Computed values

crystal	space group	theory	result
ordered Mg₀.₅Zn₀.₅Se	Pmn2₁, orthorhombic	DFT (PBEsol)	volume of the unit cell (8 atoms) 176.3 Å³
HfO₆Pb₂Zr	Cm, monoclinic	vdW-DF2	volume of the unit cell (20 atoms) 311.6 Å³
Y3Be2Si4	P-62m	DFT (r2SCAN)	volume of the unit cell 160.2 Å³; number of formula units Z 1
lithium hexafluorostannate	C2/m, monoclinic	DFT (r2SCAN)	volume of the unit cell 190.0 Å³; number of atoms in the cell 18
AgAu₁₀Ga₂	Fmmm, orthorhombic	DFT (r2SCAN)	volume of the unit cell (Z = 4) 984.4 Å³; volume per atom 18.93 Å³
Au₃Pt	I4/mmm, tetragonal	DFT (PBEsol)	volume of the unit cell 263.5 Å³; number of atoms in the cell 16; volume per atom 16.47 Å³
sulvanite-type copper tantalum sulfide	-	r2SCAN+rVV10	volume of the unit cell 161.7 Å³; number of atoms in the cell 8
AlHSe₂	Pma2, orthorhombic	r2SCAN+D4	volume of the unit cell 176.2 Å³; number of atoms in the cell 8